Computed values

Within GGA-PBEsol, the scandium aluminum nitride ScAlN2 (#156) is found to have a cell volume V of 48.93 Å³ and a number of formula units Z of 1. ReMo3SSe7 (#6) was studied in GFN1-xTB (tight binding) (remark: doubtful: it relaxed to a cell whose proportions differ from the given one's by over 8%), where its unit cell volume (12 atoms) equals 233.8 Å³ and its volume per atom equals 19.48 Å³. the lead strontium tantalum oxide Pb3SrTa2O9 (#164) was studied in r²SCAN, where its unit-cell volume (Z = 1) equals 236.3 Å³. intermetallic Ti2In2AgAl3 (#47) was studied in GGA-PBEsol, where its conventional cell volume (8 atoms) equals 136.9 Å³. Re2Os7Pt (P-6m2) was studied in r²SCAN, where its unit cell volume equals 142.4 Å³ and its number of formula units Z equals 1. Within r²SCAN, intermetallic SrMgPt4Sn2 (#166) is found to have a unit cell volume (hexagonal axes) of 485.0 Å³, a number of atoms in the cell of 24 and a volume per atom of 20.21 Å³. B2O3NH3 (#4) was studied in HSE06+D3, where its unit cell volume (18 atoms) equals 160.2 Å³. Within r²SCAN, the gallium oxide Ga8O11 (#11) is found to have a volume of the conventional unit cell (Z = 4) of 823.8 Å³. Within GGA-PBEsol, ScZr3Sn2 (P-4m2) is found to have a unit-cell volume of 133.8 Å³, a number of formula units Z of 1 and a volume per atom of 22.29 Å³. SnSSe (#160) was studied in GGA-PBE, where its conventional cell volume (hexagonal axes) equals 946.8 Å³ and its number of formula units Z equals 12. the zinc chloride ZnCl2 (#122) was studied in rev-vdW-DF2, where its unit-cell volume (12 atoms) equals 295.3 Å³. the indium boride InB2 (#191) was studied in PBEsol+SOC, where its unit cell volume equals 34.57 Å³ and its number of formula units Z equals 1.